formula; symmetry; case; method; remark; result
C18H14N2O2S2; P21/c; -; r2SCAN+rVV10; -; "energy above hull 234 meV/atom; cohesive energy 5.14 eV/atom; density 1.61 g/cm³"
Ta2S3; P6322; -; r2SCAN; -; volume 18.2 Å³/atom
monoclinic Ba2AgB2O6; C2/m, no. 12; -; r2SCAN; -; "energy above hull 0.0 meV/atom; cohesive energy 5.79 eV/atom; density 5.28 g/cm³"
tetragonal Al2BaTe4; P4/nbm, no. 125; Al self-interstitial, Δμ at the growth limit of lowest defect ΔHf; r2SCAN+rVV10 with HSE06 band edges; further charges may be stable; formation energy with Fermi level in mid gap 1.19 eV